First-principles data

Formula, Space group, System, Theory, Remark, Result
Hf4CrN4, I4/m, -, PBEsol+DMFT, -, electronic specific heat coefficient Cel/T 15.462 mJ/(mol K²)
Sr4LaTi5O15, C2/m, -, r²SCAN+U, -, energy above the convex hull 2 meV atom⁻¹; DOS at EF 0.15 per eV per atom; γ_band 8.8 mJ/(mol K²); calculated density 5.35 g/cm3
Ni2InSn3, P42/mcm, -, PBEsol+DMFT, -, electronic specific heat coefficient Cel/T 7.680 mJ/(mol K²)
La3Zn4Ge2, C2/m, -, r2SCAN meta-GGA, -, energy above the convex hull 15 meV atom⁻¹; E_coh 3.48 eV/atom; DOS at EF 0.41 per eV per atom; γ_band 8.73 mJ/(mol K²); calculated density 6.54 g/cm3
ScMo3Fe8, P3m1, -, r2SCAN meta-GGA, -, energy above the convex hull 138 meV atom⁻¹; E_coh 4.76 eV/atom; DOS at EF 0.77 per eV per atom; γ_band 21.8 mJ/(mol K²); calculated density 8.08 g/cm3
CoNiCuSn, Amm2, 1 + 1 superlattice, PBEsol+DMFT, -, electronic specific heat coefficient Cel/T 10.276 mJ/(mol K²)
non-crystalline Al2O3-B2O3-MgO (molar ratio 33.6:30.3:36.1), -, -, r²SCAN+rVV10, a learned potential made the glass, vibrational entropy S_vib at room temperature 1.60 k_B per atom; zero-point energy 103 meV atom⁻¹
Ti4Nb2In3N3, C2/c, -, r2SCAN meta-GGA, -, energy above the convex hull 58 meV atom⁻¹; E_coh 5.47 eV/atom; DOS at EF 0.50 per eV per atom; γ_band 14.0 mJ/(mol K²); calculated density 7.20 g/cm3
SrIrAl3, Imma, -, r2SCAN meta-GGA, -, energy above the convex hull 70 meV atom⁻¹; E_coh 4.56 eV/atom; DOS at EF 0.27 per eV per atom; γ_band 3.20 mJ/(mol K²); calculated density 5.59 g/cm3; spin-orbit-corrected formation energy per atom -0.613 eV/atom
RbCO2N5, Cc, -, r2SCAN meta-GGA, -, S_vib(50 K) 36.9 J/(mol K); S_vib(100 K) 82.8 J/(mol K); S_vib(200 K) 144.9 J/(mol K); S_vib(298 K) 190.8 J/(mol K); S_vib(600 K) 296.1 J/(mol K); S_vib(1000 K) 393.3 J/(mol K)
HfTa6Mo2, C2/m, -, r2SCAN meta-GGA, -, energy above the convex hull 27 meV atom⁻¹; E_coh 7.35 eV/atom; DOS at EF 0.94 per eV per atom; γ_band 19.98 mJ/(mol K²); calculated density 15.05 g/cm3; spin-orbit-corrected formation energy per atom -0.089 eV/atom
YSc2Sb, Cmcm, -, r²SCAN+rVV10, -, energy above the convex hull 16 meV atom⁻¹; E_coh 4.65 eV/atom; DOS at EF 0.56 per eV per atom; γ_band 5.32 mJ/(mol K²); calculated density 4.92 g/cm3; spin-orbit-corrected formation energy per atom -0.756 eV/atom